Simulation summary

HSE06 hybrid DFT run on Sr2P4O12·6H2O (100) [No. 2], top layer Sr, then O, from the bulk band edges finished: surface ionization energy = 7.96 eV
r2SCAN shifted to the HSE06 gap run on NdMnSbO [No. 129] (remark: 4f levels left out) finished: theoretical absorption edge offset above E_g = 0.37 eV, energy at which direct absorption first reaches 10 per micrometre = 2.31 eV, coefficient of direct absorption for 589 nm light = 5.6 per μm, limiting efficiency of a 0.5-micrometre-thick solar cell based on the direct absorption spectrum = 22.0 %
r2SCAN with HSE06 band edges run on normal spinel Mg2TiO4 [Fd-3m], Ti on Mg's site, in the growth that favours it most (remark: further charges may be stable) finished: defect formation energy of the +2 charge state for E_F at the valence band edge = -7.45 eV, defect formation energy of the +1 charge state for E_F at the valence band edge = -3.88 eV
r2SCAN+rVV10 run on Y4SnTe3 [I4/mmm] finished: worst-axis ρ_0λ = 23.8 ×10⁻¹⁶ Ω m²
r2SCAN meta-GGA run on Ni3RhSi4 (012) [No. 11], nonmagnetic calculation finished: surface energy γ = 1.67 J m-2
r2SCAN meta-GGA run on TiNb2Sb [Ama2] finished: density of states at the Fermi level = 1.17 per eV per atom
r2SCAN meta-GGA run on MgPdIn [No. 107] finished: shear modulus G = 37.3 GPa, E-modulus = 98.3 GPa, ν = 0.32, volumetric mass density = 7.54 g/cm³, modulus of hydrostatic compression = 88.8 GPa, elastic anisotropy index Aᵁ = 2.0
r2SCAN+U run on CoGeRuO6 [P-31c] finished: average phonon frequency ⟨ω⟩ = 387 1/cm, Debye characteristic temperature from the first moment of the phonon spectrum = 742 K, largest phonon band gap = 23 1/cm, vibrational zero-point energy = 71.9 meV/atom, specific heat at constant volume at 298 K = 0.504 J/(g K)
r2SCAN+rVV10 run on tetragonal Hf3Ge2(100) on top of orthorhombic CsPbBr3(010) finished: shortest nearest-neighbour distance across the interface = 2.63 Å, interfacial dipole shift = -1.65 eV
r2SCAN+U run on NiGa2O4 [No. 91] finished: average Bader charge of Ni = 1.32 e, average Bader charge of Ga = 1.97 e, average Bader charge of O = -1.32 e
r2SCAN meta-GGA run on Mn3Co4Ge [No. 123] finished: site magnetic moment (max.) = 3.14 μ_B, net magnetization = 1.65 T, absolute spin polarisation at the Fermi level = 92 %, energy of the lowest non-ferromagnetic order relative to the ferromagnetic state = 42 meV per magnetic atom
GGA-PBEsol run on AgPbSeI [R3m] finished: mean atomic volume = 27.8 Å³/atom
r2SCAN meta-GGA run on Mg2Ir2Si [No. 15], Ir-193 Mossbauer data finished: isomeric shift of iridium referred to Ir metal = 1.20 mm/s
r2SCAN meta-GGA run on Sc3AgAu2 [No. 123] finished: density of states at the Fermi level with spin-orbit coupling = 0.66 per eV per atom
GGA-PBEsol run on Sc5Ga3N8 [R-3m] finished: harmonic mean of the directional hole effective masses = 0.636 m₀, isotropic shear modulus μ (Hill approximation) = 115.1 GPa, E_Hill = 293.5 GPa, single-crystal elastic constant C11 = 424.8 GPa, single-crystal elastic constant C12 = 133.9 GPa
r2SCAN meta-GGA run on NiCoAsO6 [P-31c], (2-1-12) surface, ending in half a plane of NiO2 over 2 O finished: WF = 6.91 eV
r2SCAN meta-GGA run on La4AuC [No. 15] finished: ΔH_f = -0.34 eV per atom
r2SCAN meta-GGA run on ScMnPt2 [No. 123] finished: site magnetic moment (max.) = 4.01 μ_B, net magnetization = 0.00 T, absolute spin polarisation at the Fermi level = 0.00 %, energy of the lowest non-ferromagnetic order relative to the ferromagnetic state = -91 meV per magnetic atom
HSE06 hybrid DFT run on Cs3ScF6 [No. 225] finished: ΔH_f = -3.42 eV per atom
GGA-PBEsol run on CrPd3Au [No. 15], nonmagnetic calculation finished: lattice parameter along the a axis = 4.735 Å, lattice parameter b = 13.59 Å, c-axis lattice parameter = 4.736 Å, volumetric mass density = 13.18 g/cm³, mean NN distance = 2.657 Å
HSE06 with spin–orbit coupling run on Bi3SbS6 [No. 11] finished: intrinsic carrier conc. (T = 600 K) = 1.5e+15 cm⁻³, intrinsic carrier conc. (T = 900 K) = 1.4e+17 cm⁻³
r2SCAN meta-GGA run on FeIr2 [No. 139] finished: reflectance at 450 nm = 69 %, reflectance at 550 nm = 70 %, reflectance at 633 nm = 71 %, reflectance at 650 nm = 70 %
HSE06 hybrid DFT run on Mg3Te2Se [No. 36] finished: mean atomic volume = 31.1 Å³/atom
r2SCAN meta-GGA run on Ti2CdC [P63/mmc] finished: mean atomic volume = 14.9 Å³/atom